Calculated properties

formula, space group, system, method, result
Nb-Zn compound NbZn₄, No. 74, -, r2SCAN, interband imaginary permittivity ε″ at 3 eV 12; interband imaginary permittivity ε″ at 5 eV 19
ordered GeTe₀.₅Se₀.₅, No. 160, conduction electrons, HSE06 with spin–orbit coupling, maximum PF/τ at room temperature 14 ×10¹⁰ W/(m K² s); maximum PF/τ at 600 K 40 ×10¹⁰ W/(m K² s); maximum PF/τ at 900 K 72 ×10¹⁰ W/(m K² s)